Calculated properties

compound  symmetry  theory  result
Sc3MgFe  Pmma  r2SCAN  Sc–Fe nearest-neighbor distance 2.71 Å; nearest-neighbour spacing d(Mg–Mg) 3.14 Å
cubic Mg1 Ni6 Y12  Im-3  r2SCAN  yttrium 4d density of states at the Fermi energy per eV per yttrium atom 1.27; nickel 3d density of states at the Fermi energy per eV per nickel atom 0.50
trigonal ordered Ba0.5Sr0.5ZnOSe  P3m1  r2SCAN  5p-projected electron count per Ba site in the occupied bands 5.8; mean energy of the filled barium 5p states measured from the valence band edge -11.00 eV; 3d-projected electron count per Zn site in the occupied bands 10; mean energy of the filled zinc 3d states measured from the valence band edge -5.68 eV; 2p-projected electron count per O site in the occupied bands 5.4; mean energy of the filled oxygen 2p states measured from the valence band edge -1.50 eV
Sc4Te4Se  C2/m  r2SCAN+rVV10  total DOS at the Fermi energy calculated with SOC 0.44 per eV per atom